| Compound | Symmetry | Theory | States at the Fermi level per eV per atom of its element (Fe 3d) | States at the Fermi level per eV per atom of its element (Au 5d) | States at the Fermi level per eV per atom of its element (Al 3p) |
|---|---|---|---|---|---|
| Fe2AuAl | I4/mmm | DFT-r2SCAN | 0.42 | 0.062 | 0.26 |